Simulation summary

Free holes in cubic sodium antimonide was studied in r2SCAN + spin-orbit coupling (remark: The undoped crystal's own electrons and holes change the coefficient by 10 μV/K or more up to 10¹⁸ per cm³ at 900 K, and the second set's often at heavier doping and lower temperature too. Those values hang on the gap, and on giving electrons and holes the same relaxation time. r2SCAN usually makes a gap too narrow. HSE06 gives these bands a gap of 0.96 eV), where its thermoelectric power at 900 K and a carrier density of 1e+18 cm⁻³ equals 532 uV/K, its thermoelectric power at 900 K and a carrier density of 1e+19 cm⁻³ equals 532 uV/K, its thermoelectric power at 900 K and a carrier density of 1e+20 cm⁻³ equals 339 uV/K and its thermoelectric power at 900 K and a carrier density of 1e+21 cm⁻³ equals 164 uV/K.

Within r2SCAN meta-GGA, SrY2Ag2Al7 [R-3m] is found to have an imaginary dielectric function ε_2 (interband only) at 3 eV of 15 and an imaginary dielectric function ε_2 (interband only) at 5 eV of 5.6.

ScRh3Ga2 [P-3m1] was studied in r2SCAN meta-GGA, where its mean Sc Bader volume equals 9.2 Å^3, its mean Rh Bader volume equals 17.7 Å^3 and its mean Ga Bader volume equals 12.0 Å^3.

RbLi2Ga2(BO3)3 [P2/c] (T = 300 K) was studied in r2SCAN meta-GGA, where its ρc_v equals 2.26 MJ/(m³ K).

Within r2SCAN meta-GGA, Nb7B6C3 [Cmmm] is found to have a net spin moment of 0.00 Bohr magnetons per atom.

Within r2SCAN meta-GGA, BaSrW2O8 [I-4m2] is found to have a bulk elastic modulus of 61 GPa.

YAgW2O8 [P2/c] was studied in r2SCAN meta-GGA, where its elastic constant C46 equals 15.9 GPa.

SrMgZn2 [P63/mmc] was studied in r2SCAN meta-GGA, where its electron occupation of the 3d subshell per zinc atom equals 10 and its DOS-weighted average of E − E_F over occupied Zn 3d states equals -7.47 eV.

Within r2SCAN meta-GGA, the N-vacancy pair (N(S)–Va(Mo)) in 2H-molybdenum(IV) sulfide (remark: the host may rearrange around N_S–v_Mo(-3); N_S–v_Mo(-3) may not be converged; N_S–v_Mo can rearrange into a lower defect) is found to have a binding energy E_b ((N(S)–Va(Mo))^{-3} from N(S)^{-1} + Va(Mo)^{-2}, positive = bound) of -0.60 eV.

Within r2SCAN meta-GGA, CaPdPb [Pnma] is found to have a plasma frequency ω_p of 3.66 eV, a Fermi-surface rms average of v_F of 5.30 ×10⁵ m/s, a ρ_0 × λ of 21.1 ×10⁻¹⁶ Ω m², a lowest Drude plasma frequency of 3.29 eV, a highest plasma frequency ω_p in any direction of 3.86 eV and a resistivity–mean free path product along the best axis of 18.7 ×10⁻¹⁶ Ω m².

WTiSi3C5 [P3m1] (uniaxial strain ∥ [11-20]: -1.6%) was studied in GGA-PBEsol, where its calculated band gap E_g equals 0.00 eV.

Within r2SCAN meta-GGA, Y8RuAu2 [C2/m] is found to have a mean Y Bader volume of 20.4 Å^3, a mean Ru Bader volume of 45.4 Å^3 and a mean Au Bader volume of 42.1 Å^3.